Computed values

With HSE06 + spin-orbit coupling, we obtain for free carriers (electrons) in AsTeSe (space group C2/m) a (PF/τ)_max (300 K) of 16 ×10¹⁰ W/(m K² s), a (PF/τ)_max (600 K) of 50 ×10¹⁰ W/(m K² s) and a (PF/τ)_max (900 K) of 90 ×10¹⁰ W/(m K² s). With r²SCAN+rVV10 with HSE06 band edges, we obtain for orthorhombic PdSe2 (001)/monoclinic Li3TaO4 (001) a valence band lineup (PdSe2 measured from Li3TaO4) of 2.27 eV. With GGA-PBEsol, we obtain for a (1 1 0) slab of TiZrO4 (space group I41md) (4.7 Å film) an E_vac − E_CBM of 3.90 eV. With r²SCAN+rVV10 with HSE06 band edges, we obtain for cubic Si (111)/cubic Tl2PtCl6 (111) a valence band lineup (Si measured from Tl2PtCl6) of 0.806 eV and a conduction band lineup (Si measured from Tl2PtCl6) of -0.639 eV. Calculations on a (10-11) slab of VKCs2F6 (space group R-3m) (a half layer of K termination above Cs) with r²SCAN+U yield a directionally averaged tensile surface stress of 0.2 N/m. With GGA-PBEsol, we obtain for monoclinic V6C5 (space group C2/m) a lowest optical phonon frequency at Γ (imaginary shown as negative) of 245.8 cm^-1. Calculations on Ga2Cu2TeS3 (space group C2) with r²SCAN yield a C11 of 123 GPa, a C12 of 60.4 GPa, a C13 of 44.0 GPa, a C22 of 104 GPa, a C23 of 58.9 GPa and a C33 of 120 GPa. With r²SCAN, we obtain for VPuPaO6 (space group P-31c) a hull distance of 148 meV/atom, a cohesion energy of 6.80 eV atom⁻¹, a density ρ of 8.39 g/cm3 and a DFT+SOC formation energy of -3.341 eV atom⁻¹. Calculations on holes in C2H6N4NaO4P (space group C2/c) with r²SCAN + spin-orbit coupling (remark: The holes are so heavy that they may hop rather than move in bands, which the calculation assumes) yield a S at carrier concentration 1e+18 cm⁻³ and T = 600 K of 763 uV/K, a S at carrier concentration 1e+19 cm⁻³ and T = 600 K of 564 uV/K, a S at carrier concentration 1e+20 cm⁻³ and T = 600 K of 365 uV/K and a S at carrier concentration 1e+21 cm⁻³ and T = 600 K of 160 uV/K. Calculations on Y4Ru3Zn (space group P4/mmm) with r²SCAN yield an unscreened plasma energy ħω_pl of 4.4 eV, a ⟨v_F²⟩^(1/2) of 0.54 ×10⁶ m/s, a logarithmic average phonon frequency ω_log of 14 meV, an Allen–Dynes root-mean-square phonon frequency ω2 of 16 meV, an electron-phonon coupling constant λ times mean square phonon energy of 58 meV² and a phonon energy at which the cumulative electron-phonon coupling λ(ω) reaches half its total of 14 meV. Calculations on AlFeCa2O6 (space group P21/c) with r²SCAN+U yield an average volume per atom of 10.1 Å³ per atom. Calculations on InTaO4 (010) covered by Ag (111) with r²SCAN+rVV10 with HSE06 band edges yield an electron injection barrier of 2.21 eV. With r²SCAN, we obtain for SnInY4N (space group Cmcm) an EFG tensor eigenvalue Vzz for N of 3.38 ×10²¹ V/m², a N quadrupolar asymmetry parameter ηQ of 0.01, a N quadrupolar coupling magnitude of 1.67 MHz and a highest NQR transition frequency for N of 1.25 MHz. Calculations on IrSc3O (space group R-3c) with r²SCAN yield an O quadrupolar coupling magnitude of 0.174 MHz and a highest NQR transition frequency for O of 0.052 MHz. With r²SCAN, we obtain for ZnRhMg6 (space group I4/mmm) a width of the photon-energy range with hyperbolic dispersion of 0.00 eV and an average interband ε₂ between 800 and 2500 nm of 42. With HSE, we obtain for PtRuZrSc (space group F-43m) (-1% biaxial strain in the (001) plane) a lowest optical phonon frequency at Γ (imaginary shown as negative) of 106.4 cm^-1.